- CuIn₃P₂S₂ (#115): r²SCAN unit cell volume 187.7 Å³, number of atoms in the cell 8
- GeO₈SiZr₂ (#10): GGA-PBEsol volume of the unit cell 128.4 Å³, number of formula units Z 1
- SnVW₄ (#38): r²SCAN unit cell volume 193.5 Å³, number of atoms in the cell 12
- LiZn (#123): r²SCAN volume of the conventional unit cell (2 atoms) 28.51 Å³
- BaClLuO₆ (#149): MACE-MPA-0 (machine-learned potential) volume of the conventional unit cell 151.5 Å³, number of atoms in the cell 9
- Au₂Ge₂Rh₂SSe₇ (#8): GGA-PBEsol cell volume (28 atoms) 586.1 Å³, volume per atom 20.93 Å³
- Ge₃Ti₅ (#193): GGA-PBEsol unit cell volume (16 atoms) 250.6 Å³
- Ra₂S₂SeSr (#15): r²SCAN cell volume V 831.8 Å³, number of atoms in the cell 24